Task: estimate the DFT-r2SCAN result for rhombohedral Li₄U₃NpS₈ in #166.
Answer: computed band gap of the insulating spin channel 3.01 eV

Task: estimate the DFT-r2SCAN result for Li3Sc2US6 in C2/m.
Answer: computed band gap of the insulating spin channel 2.40 eV

Q: What does DFT-r2SCAN give for tetragonal Cu₃CrS₄ in #121?
A: The computed band gap of the insulating spin channel is 1.42 eV.

Task: estimate the r2SCAN+rVV10 result for monoclinic Ba₂UTiS₆ in #12.
Answer: computed band gap of the insulating spin channel 1.64 eV

Task: estimate the r2SCAN+U result for trigonal NiGeAsO₆ in #163.
Answer: computed band gap of the insulating spin channel 3.85 eV

Q: What does r2SCAN+U give for La3NiAl2O9 in P-3m1?
A: The computed band gap of the insulating spin channel is 3.59 eV.

Q: What does DFT-r2SCAN give for rhombohedral Rb₂Cu₃AcF₁₂ in #166?
A: The computed band gap of the insulating spin channel is 5.59 eV.

Q: What does DFT-r2SCAN give for monoclinic YbNb(PO₄)₂ in #12?
A: The computed band gap of the insulating spin channel is 1.71 eV.

Task: estimate the r2SCAN+rVV10 result for monoclinic Cs₂CrPu₂S₆ in #12.
Answer: computed band gap of the insulating spin channel 2.90 eV